Simulation summary

Formula & Symmetry & Theory & Result \\
\hline
CsRhF$_5$ & Imma, No. 74 & r2SCAN meta-GGA & distance to the convex hull 32 meV per atom; atomisation energy per atom 3.69 eV atom⁻¹; mass density 4.10 g/cc \\
Ir(001)/Nb$_2$O$_5$(110) & - & r2SCAN+rVV10 with HSE06 band edges & electron Schottky barrier 1.43 eV \\
R-3m NiBr2(0001) on P42/nmc HfO2(101) & - & r2SCAN+rVV10 & interface separation energy 0.38 J/m2; minimum atom–atom distance between film and substrate 3.33 angstrom; interface dipole barrier -0.50 eV \\
AcPtBi & P6$_3$/mmc, No. 194 & r2SCAN meta-GGA & ΔE (half-Heusler) -8 meV per atom \\